Task: estimate the r²SCAN result for CuInSn4 (space group C2/c).
Answer: interband contribution to ε_2 at 0.5 eV 199, interband contribution to ε_2 at 0.75 eV 129, interband contribution to ε_2 at 1 eV 82, interband contribution to ε_2 at 1.25 eV 58, interband contribution to ε_2 at 1.5 eV 44 and interband contribution to ε_2 at 2 eV 25

Q: What does r2SCAN+rVV10 give for C12I4F6 (space group P21212)?
A: The heat of formation is -0.4 eV atom⁻¹.

Task: estimate the r2SCAN+rVV10 result for rhombohedral Y2SnSe (space group R-3m, rhombohedral).
Answer: Y 4d electron count per atom (filled states) 2.0, E_F-referenced center of mass of the occupied Y 4d partial DOS -2.63 eV, Sn 5s electron count per atom (filled states) 1.3, E_F-referenced center of mass of the occupied Sn 5s partial DOS -7.17 eV, Sn 5p electron count per atom (filled states) 3.2 and E_F-referenced center of mass of the occupied Sn 5p partial DOS -1.55 eV

Task: estimate the r2SCAN+rVV10 result for monoclinic CaN2I2 (space group C2/m, monoclinic).
Answer: computed smallest valence-to-conduction band separation at the same k-point 4.85 eV and computed energy gap including spin-orbit interaction 3.88 eV

Q: What does r²SCAN give for cubic Cs2AgPbF6 (space group Fm-3m, cubic)?
A: The mean Bader charge on cesium atoms is 0.92 e, the mean Bader charge on silver atoms is 1.01 e, the mean Bader charge on lead atoms is 1.76 e and the mean Bader charge on fluorine atoms is -0.77 e.

Task: estimate the r2SCAN+rVV10 result for rhombohedral BaCaS2 (space group R-3m, rhombohedral).
Answer: rigidity modulus 32.1 GPa, Young modulus 80.3 GPa, transverse contraction ratio 0.25, calculated density 3.65 g/cm^3, bulk modulus 53.2 GPa and A^U 0.59

Q: What does r2SCAN, Reuss's bound at 300 K give for tetragonal TiNiIr2 (space group P4/mmm, tetragonal)?
A: The bulk modulus (Reuss bound) at room temperature calculated with r²SCAN is 270.6 GPa.

Task: estimate the CHGNet 0.3.0+D3(BJ) (machine-learned potential) result for C3H3N3S3 (space group P-1) (at 2 GPa) (remark: doubtful: it relaxed to a cell whose proportions differ from the given one's by over 8%).
Answer: lowest zone-center optical phonon frequency (negative if imaginary) 12.41 1/cm

Q: What does r²SCAN give for cubic GaNbO4 (space group F-43m, cubic) (-0.75% uniaxial deformation along [110])?
A: The lowest zone-center optical phonon frequency (negative if imaginary) is -25.86 1/cm, the average high-frequency dielectric constant is 2.350 and the polarization-averaged long-wavelength refractive index is 1.533.

Task: estimate the r²SCAN result for LiPdPt6 (space group Fm-3m).
Answer: Bader volume averaged over Li sites 3.0 Å³, Bader volume averaged over Pd sites 13.1 Å³ and Bader volume averaged over Pt sites 16.9 Å³

Task: estimate the r2SCAN with HSE06 band edges result for a vacancy on the O sublattice in M-YTaO4 (8f site, fractional coordinates 0.24, 0.47, 0.21).
Answer: (2-/-) CTL above the VBM 5.61 eV and (2-/-) CTL below the CBM 0.11 eV

Q: What does r²SCAN give for hexagonal Zr3BeB5 (space group P-62m, hexagonal)?
A: The −ΔE for reaction with Mg(s) is 0.00 eV per Mg atom and the relative mass increase Δm/m_0 for the first Mg uptake step is 0.0 %.

Q: What does r2SCAN+rVV10 give for rhombohedral Li2SnGeCl6 (space group R3, rhombohedral)?
A: The heat of formation is -1.5 eV atom⁻¹.

Q: What does r²SCAN give for monoclinic Mg2BN2Br (space group C2/c, monoclinic) (calculated at 600 K)?
A: The frequency below which phonons contribute 50% of κ_L is 88 1/cm and the frequency below which phonons contribute 90% of κ_L is 364 1/cm.

Task: estimate the r2SCAN+rVV10 result for trigonal Dy3SnSe2 (space group P-3m1, trigonal).
Answer: bulk elastic modulus 72 GPa

Task: estimate the r²SCAN result for monoclinic Sr2Zn2Si (space group C2/m, monoclinic).
Answer: bulk elastic modulus 40 GPa

Q: What does r²SCAN give for tetragonal Ta2NiRu5B2 (space group P4/mbm, tetragonal)?
A: The zz component of the Ta electric-field-gradient tensor in its principal axis system is 11.8 ×10²¹ V/m², the (V_xx − V_yy)/V_zz at the Ta site is 0.48, the modulus of the tantalum nuclear quadrupole coupling e²Qq/h is 905 MHz, the position of the highest-frequency peak in the tantalum NQR spectrum is 189 MHz, the zz component of the B electric-field-gradient tensor in its principal axis system is 0.25 ×10²¹ V/m² and the (V_xx − V_yy)/V_zz at the B site is 0.81.

Task: estimate the SOGGA result for cubic LiZrPdGa (space group F-43m, cubic).
Answer: bulk elastic modulus 129 GPa

Task: estimate the r²SCAN result for cubic ZrFe4Ir (space group F-43m, cubic).
Answer: 450 nm reflectance 54 %, 550 nm reflectance 58 %, 633 nm reflectance 61 % and 650 nm reflectance 62 %

Task: estimate the HSE06+SOC result for the In0.25Al0.75As0.125P0.875–InGaP (In content 43.75%) heterointerface, strained to GaAs (001).
Answer: CBM of In0.4375Ga0.5625P relative to In0.25Al0.75As0.125P0.875 0.230 eV, VBM of In0.25Al0.75As0.125P0.875 relative to In0.4375Ga0.5625P -0.296 eV, computed band gap E_g of In0.25Al0.75As0.125P0.875 2.021 eV and computed band gap E_g of In0.4375Ga0.5625P 1.955 eV

Q: What does HSE give for hexagonal Ni7Si (space group P-6m2, hexagonal)?
A: The magnetic moment per atom is 0.6 μ_B/atom.

Task: estimate the r²SCAN result for Ir6Zn5Ga (space group Immm).
Answer: N(E_F) with SOC 0.50 per eV per atom

Q: What does r2SCAN+rVV10 give for a-HfO2-ZrO2-Al2O3-Nb2O5 (30.5 mol% ZrO2, 7.3 mol% Al2O3 and 5.6 mol% Nb2O5, balance HfO2) (remark: a learned potential made the glass; this method failed its lab check; its conductivities tend to be low)?
A: The Allen–Feldman thermal conductivity κ_AF at T = 600 K is 1.03 W/(m K).

Task: estimate the r2SCAN+SOC result for a neutral vacancy on the Hf sublattice (next to 3 C and 3 N) in trigonal Hf2TaC2N (space group P3m1, trigonal) (54-atom supercell, elemental reference states) (remark: doubtful: it includes the strain energy of another functional's geometry).
Answer: ΔE_f 4.4 eV

Q: What does r²SCAN give for Ba (space group Im-3m)?
A: The mean Bader charge on barium atoms is 0.00 e.

Task: estimate the r²SCAN result for SrPd6Bi4 (space group P-6m2).
Answer: resistivity–mean free path product along the worst axis 20.1 ×10⁻¹⁶ Ω m²

Q: What does r2SCAN with HSE06 band edges give for a native Mg interstitial in corundum-type Mg4Ta2O9 (remark: further charges may be stable)?
A: The 300 K emission peak width (FWHM) for capture of a VBM hole by the +1 charge state is 0.77 eV.

Q: What does r2SCAN+U give for BiNiV2O8 (space group P-3m1)?
A: The V 3d electron count per atom (filled states) is 2.9, the VBM-referenced center of mass of the occupied V 3d partial DOS is -3.50 eV, the O 2p electron count per atom (filled states) is 4.8 and the VBM-referenced center of mass of the occupied O 2p partial DOS is -2.78 eV.

Task: estimate the r2SCAN+rVV10 result for CsBaTaS4 (space group P21/m).
Answer: heat of formation -1.7 eV atom⁻¹

Task: estimate the r2SCAN+rVV10 result for K2P (space group R-3m).
Answer: mean Bader charge on potassium atoms 0.72 e and mean Bader charge on phosphorus atoms -1.43 e

Task: estimate the r2SCAN+rVV10 result for P-6m2 MoC(10-10) on Fm-3m SnF3(100) (remark: this method failed a lab check: work of separation).
Answer: W_sep 0.382 J/m^2

Task: estimate the r²SCAN result for a neutral Sr vacancy in SrS3 (space group P-421m) (Sr-rich).
Answer: ΔE_f 6.5 eV